Calculated properties

| Formula | Symmetry | Case | Method | Result |
|---|---|---|---|---|
| Pd0.492Rh0.508 | Fm-3m | random alloy | r2SCAN | average magnitude of the local Rh spin moment (atomic spheres) 0.64 μB; average magnitude of the local Pd spin moment (atomic spheres) 0.30 μB |
| W0.143Zr0.857S2 | #164 | random alloy | r²SCAN+rVV10 | average magnitude of the local W spin moment (atomic spheres) 0.30 μB |